Calculated properties

Fe-Ir-Rh compound Fe2IrRh6 in C2/m
functional: PBEsol
unit-cell volume: 236.9 Å³
number of atoms in the cell: 18

thallium vanadium bromide TlVBr6 in C2/m
functional: HSE06
remark: doubtful: it relaxed to a cell whose proportions differ from the given one's by over 8%
volume of the conventional unit cell (Z = 2): 624.3 Å³

A15 Ta3Si in Pm-3n
functional: r2SCAN+rVV10
cell volume (8 atoms): 131.4 Å³
volume per atom: 16.43 Å³

Cd2GeSe4 in I-4
functional: HSEsol
unit-cell volume (14 atoms): 365.1 Å³

antiperovskite Mn3PtN in Pm-3m
functional: PBEsol
remark: not the ground state
cell volume: 55.61 Å³
number of formula units Z: 1
volume per atom: 11.12 Å³

cesium rubidium gold phosphide CsRb2Au3P2 in R-3m
functional: LDA
unit cell volume (hexagonal axes): 635.1 Å³
number of atoms in the cell: 24
volume per atom: 26.46 Å³

cobalt platinum oxide CoPt3O4 in C2/m
functional: r2SCAN+U
unit cell volume: 193.3 Å³
number of atoms in the cell: 16

yttrium silver selenide Y4AgSe3 in Cmmm
functional: r2SCAN
cell volume V (Z = 2): 393.3 Å³

magnesium hafnium zirconium nitride MgHfZr4N6 in R-3m
functional: r2SCAN
unit cell volume (hexagonal axes, 36 atoms): 424.8 Å³

La2Ga2O2Se3S in Pmc2_1
functional: r2SCAN+D3(BJ)
cell volume: 393.9 Å³
number of atoms in the cell: 20

Nb-Mo compound NbMo in Amm2
functional: HSE06
unit cell volume (16 atoms): 262.9 Å³

gold rhodium sulfide AuRhS2 in R-3m
functional: LDA
volume of the unit cell (hexagonal axes, 12 atoms): 218.5 Å³
volume per atom: 18.21 Å³

InAlAsSb in R3m
functional: PBE
cell volume V (hexagonal axes, 12 atoms): 355.7 Å³
volume per atom: 29.64 Å³

Cs2N3I in P4/mbm
functional: r2SCAN
volume of the unit cell (12 atoms): 366.6 Å³
volume per atom: 30.55 Å³

hafnium zirconium carbide Hf3ZrC in Pm-3m
functional: vdW-DF-C09
unit cell volume: 93.09 Å³
number of atoms in the cell: 5

MgZr3N in Pm-3m
functional: r2SCAN
unit cell volume (Z = 1): 92.26 Å³

molybdenum vanadium carbide MoV2C in Cmcm
functional: r2SCAN
cell volume (Z = 4): 180.5 Å³
volume per atom: 11.28 Å³

MgIn2GeO6 in R3
functional: SevenNet-l3i5 (machine-learned potential)
conventional cell volume (hexagonal axes): 345.3 Å³
number of formula units Z: 3

V2SeS in Pmmn
functional: PET-OMAD-S (machine-learned potential)
unit-cell volume (8 atoms): 112.3 Å³

Ti4ZrN5 in Immm
functional: PBE
conventional cell volume: 202.8 Å³
number of formula units Z: 2

BaLaAlTiO6 in P4/nmm
functional: r2SCAN
conventional cell volume (20 atoms): 236.2 Å³
volume per atom: 11.81 Å³

hafnium cobalt boride HfCoB in Pmma
functional: PBE
volume of the conventional unit cell: 213.1 Å³
number of formula units Z: 6

titanium nickel silicide TiNiSi2 in P4/nmm
functional: PBEsol
unit cell volume (Z = 2): 104.1 Å³

NaYBeF6 in P21/m
functional: r2SCAN
unit cell volume (Z = 2): 220.9 Å³